First-principles data

Within r2SCAN+rVV10 with HSE06 band edges, a vertical Bi<sub>2</sub>Te<sub>3</sub>/WS<sub>2</sub> heterostructure of monolayers (remark: this method failed a lab check: barrier for holes) is found to have a hole barrier from the lower sheet into the upper of -0.209 eV.

Within r2SCAN+rVV10 with HSE06 band edges, a vertical WSeS/GeSe heterostructure of monolayers (remark: this method failed a lab check: barrier for holes) is found to have a hole barrier from the lower sheet into the upper of 0.870 eV.

a vertical GeH/MoSSe heterostructure of monolayers was studied in r2SCAN+rVV10 with HSE06 band edges (remark: this method failed a lab check: barrier for holes), where its hole barrier from the lower sheet into the upper equals -0.474 eV.

a vertical WSi<sub>2</sub>N<sub>4</sub>/Mo<sub>x</sub>W<sub>1−x</sub>Se<sub>2</sub> (x = 0.75) heterostructure of monolayers was studied in r2SCAN+rVV10 with HSE06 band edges (remark: this method failed a lab check: barrier for holes), where its hole barrier from the lower sheet into the upper equals 0.195 eV.